First-principles data

When anatase (titanium(IV) oxide) (TiO2) is calculated with PET-OMAD-S (machine-learned potential), the entropy at 298.15 K is 52.53 J/(mol K). Experiment gives TiO2 (I41/amd) a standard entropy of 49.92 J/(mol K) (anatase, 298 K). We ran PBEsol+DMFT on the (110) Mn2NbV surface in P4/mmm (slab thickness = 4.1 Å) and found that its Sommerfeld parameter γ is 21.324 mJ/(mol K²).